First-principles data

TiMnPt2Ga2 (P-3m1) by DFT (r2SCAN) -> Mn NQCC (absolute value) 21.4 MHz, highest Mn NQR frequency 6.43 MHz, electric field gradient (EFG) V_zz at gallium nuclei 8.94 ×10²¹ V/m², Ga-site field-gradient asymmetry parameter 0.00, Ga NQCC (absolute value) 36.9 MHz, highest Ga NQR frequency 18.5 MHz
TlNpSnCl6 (P-31c) by r2SCAN+U -> Cl NQCC (absolute value) 9.67 MHz, highest Cl NQR frequency 5.16 MHz
AsCNbV (P63mc) by DFT (r2SCAN) -> V NQCC (absolute value) 0.966 MHz, highest V NQR frequency 0.207 MHz, electric field gradient (EFG) V_zz at carbon nuclei 0.36 ×10²¹ V/m², C-site field-gradient asymmetry parameter 0.00, electric field gradient (EFG) V_zz at arsenic nuclei -6.68 ×10²¹ V/m², As-site field-gradient asymmetry parameter 0.00
Ni3Ga2Al (P4/mmm) by DFT (r2SCAN) -> Al NQCC (absolute value) 1.54 MHz, highest Al NQR frequency 0.463 MHz
BiFO2Sr (P21/m) by DFT (r2SCAN) -> Bi NQCC (absolute value) 614 MHz, highest Bi NQR frequency 100 MHz, electric field gradient (EFG) V_zz at fluorine nuclei 1.06 ×10²¹ V/m², F-site field-gradient asymmetry parameter 0.40
BiMoNaO8W (I-4) by DFT (r2SCAN) -> Mo NQCC (absolute value) 0.928 MHz, highest Mo NQR frequency 0.278 MHz
CrCuO3 (P-1) by r2SCAN+U -> Cr NQCC (absolute value) 19.0 MHz, highest Cr NQR frequency 10.7 MHz
Ag3PdSr2Zn4 (P-4m2) by DFT (r2SCAN) -> Pd NQCC (absolute value) 75.4 MHz, highest Pd NQR frequency 22.6 MHz
Co3Sc2Zn (R-3m) by DFT (r2SCAN) -> Co NQCC (absolute value) 11.8 MHz, highest Co NQR frequency 2.52 MHz, electric field gradient (EFG) V_zz at zinc nuclei -5.26 ×10²¹ V/m², Zn-site field-gradient asymmetry parameter 0.00, Zn NQCC (absolute value) 15.5 MHz, highest Zn NQR frequency 4.65 MHz
C4H8CuF2N2O2 (P21/c) by r2SCAN+rVV10 -> Cu NQCC (absolute value) 115 MHz, highest Cu NQR frequency 58.5 MHz, electric field gradient (EFG) V_zz at oxygen nuclei -11.3 ×10²¹ V/m², O-site field-gradient asymmetry parameter 0.68, O NQCC (absolute value) 6.98 MHz, highest O NQR frequency 1.95 MHz
GaNbPt (P63/mmc) by DFT (r2SCAN) -> Ga NQCC (absolute value) 30.5 MHz, highest Ga NQR frequency 15.3 MHz
CuGeO3 (R-3) by DFT (r2SCAN) -> Ge NQCC (absolute value) 12.6 MHz, highest Ge NQR frequency 1.93 MHz
ZrMoB3 (Cmcm) by DFT (r2SCAN) -> Mo NQCC (absolute value) 3.69 MHz, highest Mo NQR frequency 1.02 MHz
Cu2HfZn3 (P6/mmm) by DFT (r2SCAN) -> Cu NQCC (absolute value) 15.4 MHz, highest Cu NQR frequency 7.69 MHz, electric field gradient (EFG) V_zz at zinc nuclei 2.68 ×10²¹ V/m², Zn-site field-gradient asymmetry parameter 0.85, Zn NQCC (absolute value) 7.89 MHz, highest Zn NQR frequency 2.14 MHz
KLuO2 (R-3m) by DFT (r2SCAN) -> Lu NQCC (absolute value) 1477 MHz, highest Lu NQR frequency 317 MHz, electric field gradient (EFG) V_zz at oxygen nuclei -0.091 ×10²¹ V/m², O-site field-gradient asymmetry parameter 0.00, O NQCC (absolute value) 0.056 MHz, highest O NQR frequency 0.017 MHz
Zr4Cu2S (C2/m) by DFT (r2SCAN) -> S NQCC (absolute value) 1.26 MHz, highest S NQR frequency 0.699 MHz
Ca2CuZn (R3m) by r2SCAN+rVV10 -> Zn NQCC (absolute value) 17.2 MHz, highest Zn NQR frequency 5.16 MHz
CuGaIrSr (R3m) by DFT (r2SCAN) -> Cu NQCC (absolute value) 34.3 MHz, highest Cu NQR frequency 17.1 MHz, electric field gradient (EFG) V_zz at gallium nuclei 14.2 ×10²¹ V/m², Ga-site field-gradient asymmetry parameter 0.00, Ga NQCC (absolute value) 58.7 MHz, highest Ga NQR frequency 29.4 MHz
CsCuCl3 (P6122) by r2SCAN+U+rVV10 -> Cu NQCC (absolute value) 85.6 MHz, highest Cu NQR frequency 42.8 MHz
RbPdVS4 (I4/mcm) by r2SCAN+rVV10 -> V NQCC (absolute value) 0.148 MHz, highest V NQR frequency 0.032 MHz, electric field gradient (EFG) V_zz at sulfur nuclei 11.3 ×10²¹ V/m², S-site field-gradient asymmetry parameter 0.16, S NQCC (absolute value) 18.9 MHz, highest S NQR frequency 9.50 MHz
AlLa2NiO6 (C2/m) by r2SCAN+U -> Ni NQCC (absolute value) 22.0 MHz, highest Ni NQR frequency 11.0 MHz, electric field gradient (EFG) V_zz at aluminum nuclei -2.00 ×10²¹ V/m², Al-site field-gradient asymmetry parameter 0.10, Al NQCC (absolute value) 7.07 MHz, highest Al NQR frequency 2.12 MHz
wurtz-stannite AgCd2GaSe4 (Pmn21) by r2SCAN+rVV10 -> Ga NQCC (absolute value) 1.51 MHz, highest Ga NQR frequency 0.830 MHz
BLaRh2Ru (P4/mmm) by DFT (r2SCAN) -> B NQCC (absolute value) 0.208 MHz, highest B NQR frequency 0.104 MHz
BaSe3Ta (P63/mmc) by r2SCAN+rVV10 -> Ta NQCC (absolute value) 2249 MHz, highest Ta NQR frequency 482 MHz, electric field gradient (EFG) V_zz at selenium nuclei 3.76 ×10²¹ V/m², Se-site field-gradient asymmetry parameter 0.38
Ca2ZnBiAs (P21/m) by r2SCAN+rVV10 -> Bi NQCC (absolute value) 129 MHz, highest Bi NQR frequency 20.9 MHz, electric field gradient (EFG) V_zz at arsenic nuclei 9.13 ×10²¹ V/m², As-site field-gradient asymmetry parameter 0.61, As NQCC (absolute value) 68.7 MHz, highest As NQR frequency 36.4 MHz
Ca2Ga3Pt4Zn (P-4m2) by DFT (r2SCAN) -> Zn NQCC (absolute value) 0.193 MHz, highest Zn NQR frequency 0.058 MHz
IrSSb (Pbca) by DFT (r2SCAN) -> S NQCC (absolute value) 5.99 MHz, highest S NQR frequency 3.30 MHz
NiSc4Zn (F-43m) by DFT (r2SCAN) -> Zn NQCC (absolute value) 1.56 MHz, highest Zn NQR frequency 0.468 MHz
CsLiSnCl4 (P21/m) by r2SCAN+rVV10 -> Li NQCC (absolute value) 0.134 MHz, highest Li NQR frequency 0.071 MHz, electric field gradient (EFG) V_zz at tin nuclei -13.8 ×10²¹ V/m², Sn-site field-gradient asymmetry parameter 0.02
CoInY4 (C2/c) by DFT (r2SCAN) -> In NQCC (absolute value) 187 MHz, highest In NQR frequency 29.7 MHz
K2GaB5O10·4H2O (C2221) by DFT (r2SCAN) -> Ga NQCC (absolute value) 7.63 MHz, highest Ga NQR frequency 3.86 MHz
CuGe4Pd3Sr2 (P-4m2) by DFT (r2SCAN) -> Cu NQCC (absolute value) 3.61 MHz, highest Cu NQR frequency 1.80 MHz